formula	symmetry	case	functional	remark	result
Pd3ZnAl2	P4/mmm	-	r²SCAN	metallic, and in good metals electrons carry most of the heat	Pugh's ratio B/G 3.38; longitudinal sound velocity 5.18 km/s; shear-wave speed cs 2.39 km/s; average sound speed v_avg 2.69 km/s; Debye temperature (ΘD) 331 K; minimum lattice thermal conductivity κ_min 0.95 W/m·K
Zn2InGa2	No. 127	-	r²SCAN	-	ρλ along the worst axis 7.48 ×10⁻¹⁶ Ω m²
Y2GaSi3	No. 44	-	r²SCAN	-	number of electrons in occupied 4d states per Y atom 2.2; occupied Y 4d band centre relative to EF -2.99 eV; number of electrons in occupied 4s states per Ga atom 1.0; occupied Ga 4s band centre relative to EF -8.62 eV; number of electrons in occupied 4p states per Ga atom 2.4; occupied Ga 4p band centre relative to EF -4.29 eV
CrNb3(PO4)6	No. 146	-	r2SCAN+U	-	number of electrons in occupied 3d states per Cr atom 4.0; band center ε_3d − E_VBM of occupied Cr states -1.97 eV; number of electrons in occupied 4d states per Nb atom 2.5; band center ε_4d − E_VBM of occupied Nb states -5.41 eV; number of electrons in occupied 3p states per P atom 1.0; band center ε_3p − E_VBM of occupied P states -5.92 eV
MnAgAl2(110) surface	No. 123	thickness t = 9.8 Å	r²SCAN	-	average nearest-neighbor distance 2.698 Å; z_max − z_min of the slab's atomic positions 8.248 Å; minimum nearest-neighbour distance 2.631 Å
Hf2Al3C4	P63/mmc	-	r²SCAN	metallic, and in good metals electrons carry most of the heat	Pugh's ratio B/G 1.23; longitudinal sound velocity 7.51 km/s; shear-wave speed cs 4.69 km/s; average sound speed v_avg 5.17 km/s; Debye temperature (ΘD) 678 K; minimum lattice thermal conductivity κ_min 1.8 W/m·K
uranyl metaborate	No. 15	-	r2SCAN+rVV10 and r2SCAN	-	Frohlich coupling strength for holes 5.65; average energy of the polar longitudinal-optic modes 68 meV
LaAgSn	No. 186	-	r²SCAN	-	bulk elastic modulus 66 GPa
Na2MgSi5O12	No. 13	-	r²SCAN	-	electron effective mass for density of states calculations 0.45 m_0; effective conduction band density of states (300 K) 7.5e+18 per cm³; energy difference between the first and second conduction bands 1.95 eV; hole mass 13 m_0; density of states effective mass of holes 12 m_0; VB effective density of states at 300 K 1.1e+21 per cm³
β-V3S(110) surface	-	terminated by V over 2 V	r²SCAN	-	vacuum work function 3.31 eV
NbCrGa	No. 38	-	r²SCAN	-	Nb-4d N(EF) per eV per Nb atom 0.85; Cr-3d N(EF) per eV per Cr atom 0.82; Ga-4s N(EF) per eV per Ga atom 0.024; Ga-4p N(EF) per eV per Ga atom 0.13
Sc2NiPt	P4/mmm	-	r²SCAN	-	wavelength of the reflectance dip 420 nm; dip reflectance 30 %